Simulation summary

r²SCAN run on ZrNb [P4/nmm, no. 129] finished: energy above the convex hull = 55 meV per atom, atomisation energy per atom = 6.01 eV atom⁻¹, electronic density of states at the Fermi level N(E_F) = 1.38 per eV per atom, Sommerfeld constant without mass enhancement = 6.52 mJ/(mol K²), mass per unit volume = 7.43 g/cc [experimental value: Nb0.5Zr0.5 (alloy, bcc, Im-3m): Sommerfeld coefficient 8.3 mJ/(mol K²)]